formula	symmetry	functional	remark	energy of mixing from LaPb3 and CaPb3 in the Pm-3m structure [meV/atom]
CaLaPb₆	#225	HSE06	doubtful: it includes the strain energy of another functional's geometry	-0.810